Computed values

Au1 Fe1 La3 [C2/m, monoclinic] by r2SCAN -> cell volume V 581.4 Å³, number of atoms in the cell 20
C2 Ga1 Mo1 Sc2 [P6$_{3}$/mmc, hexagonal] by r2SCAN -> cell volume V 169.0 Å³, number of formula units Z 2, volume per atom 14.08 Å³
K2CoGeO4 [I-4] by r2SCAN+U -> unit-cell volume (16 atoms) 242.2 Å³, volume per atom 15.14 Å³
Cs1 H8 Tc1 [Cc, monoclinic] by r2SCAN -> unit cell volume (40 atoms) 457.6 Å³, volume per atom 11.44 Å³
Ag1 Co2 Ga2 [P$\bar{3}$m1, trigonal] by PBEsol -> cell volume V (Z = 1) 70.59 Å³
Nb2ZrTiN4 [P4mm] by SevenNet-l3i5 (machine-learned potential) -> unit cell volume 88.11 Å³, number of formula units Z 1
Co3 Rh5 [P4/mmm, tetragonal] by MACE-MPA-0 (machine-learned potential) -> cell volume V (8 atoms) 105.7 Å³, volume per atom 13.22 Å³
HgCd4Te5 [I-4] by r2SCAN+rVV10 -> cell volume V 692.4 Å³, number of formula units Z 2
Cl6 Mn1 Pt1 [R$\bar{3}$, rhombohedral] by r2SCAN -> cell volume V (hexagonal axes) 529.7 Å³, number of formula units Z 3
Mg1 Sc1 Y4 [P4/mmm, tetragonal] by r2SCAN -> cell volume V (Z = 1) 182.1 Å³, volume per atom 30.35 Å³
Ir2 Ti1 W1 Y1 [I$\bar{4}$m2, tetragonal] by MS-B86bl -> volume of the unit cell (10 atoms) 192.1 Å³
Hg3ZnSeSTe2 [Amm2] by Stillinger-Weber (force field) -> unit cell volume 456.7 Å³, number of formula units Z 2